[HSE06 hybrid DFT] Ti2CrCN2 (Fmm2), at 8 GPa: calculated band gap Eg = 0.00 eV
[HSE06 hybrid DFT] lithium manganese iodide (Li2Mn3I8) (R-3m): calculated band gap Eg = 3.49 eV